TlAc2PaS6 (R3) | r²SCAN+rVV10 | unit cell volume (hexagonal axes, 30 atoms): 914.4 Å³ | volume per atom: 30.48 Å³
CeBeN$_2$ (I$\bar{4}$2d, no. 122) | r²SCAN | unit cell volume: 179.8 Å³ | number of atoms in the cell: 16
Na$_2$Zn(CO$_3$)$_2$ (R$\bar{3}$, no. 148) | r²SCAN | unit cell volume (hexagonal axes): 341.9 Å³ | number of formula units Z: 3 | volume per atom: 10.36 Å³
Ti2ZrSeTe5 (P3m1) | rev-vdW-DF2 | unit cell volume: 239.9 Å³ | number of formula units Z: 1